formula & symmetry & case & theory & remark & lattice thermal conductivity in its best direction at 300 K by the Boltzmann equation in r2SCAN+U [W/(m K)] & mean lattice thermal conductivity with one isotope of each element at 300 K by the Boltzmann equation in r2SCAN+U [W/(m K)] & lattice thermal conductivity along a at 300 K by the Boltzmann equation in r2SCAN+U [W/(m K)] & lattice thermal conductivity along b at 300 K by the Boltzmann equation in r2SCAN+U [W/(m K)] & lattice thermal conductivity along c at 300 K by the Boltzmann equation in r2SCAN+U [W/(m K)] \\
\hline
Ag2BiNi2V3O12 & I41/acd, tetragonal & temperature: 300 & r2SCAN+U & without scattering by spins & 1.07 & 1.06 & 1.07 & 1.07 & 1.05 \\
Mn4B6O13 & I-43m, cubic & temperature: 300 & r2SCAN+U & without scattering by spins & 17.37 & 17.48 & 17.37 & 17.37 & 17.37 \\